compound	symmetry	case	method	remark	result
Ag$_{2}$CdGeS$_{4}$	Pna2$_{1}$, orthorhombic	n-type carriers	HSE06 + spin-orbit coupling	-	thermopower at 600 K for a doping level of 1e+18 cm⁻³ -374 μV/K; thermopower at 600 K for a doping level of 1e+19 cm⁻³ -187 μV/K; thermopower at 600 K for a doping level of 1e+20 cm⁻³ -60 μV/K
AgNbO$_{7}$Se$_{2}$	Cmcm, orthorhombic	holes	HSE06 + spin-orbit coupling	The holes are so heavy that they may hop rather than move in bands, which the calculation assumes	thermopower at 600 K for a doping level of 1e+18 cm⁻³ 796 μV/K; thermopower at 600 K for a doping level of 1e+19 cm⁻³ 598 μV/K; thermopower at 600 K for a doping level of 1e+20 cm⁻³ 399 μV/K; thermopower at 600 K for a doping level of 1e+21 cm⁻³ 198 μV/K